Simulation summary

When MgGaAlO4 (P4122) is calculated with DFT-r2SCAN, the static εr is 8.8.